When Al2 Co3 Si1(110) surface (P4/mmm) (3.9 Å film) is calculated with PBEsol+DMFT, the electronic heat capacity coefficient γ is 48.036 mJ/(mol K²).

We ran PBEsol+DMFT on Al4 Co1 Ni2 Ta1 (P4/mmm) and found that its electronic heat capacity coefficient γ is 19.360 mJ/(mol K²).

We ran PBEsol+DMFT on NbAl (P21/m) and found that its electronic heat capacity coefficient γ is 3.080 mJ/(mol K²).

We ran PBEsol+DMFT on N2 Sc1 Ti1 (P4/mmm) (on the lattice of ScZrN2) and found that its electronic heat capacity coefficient γ is 3.880 mJ/(mol K²).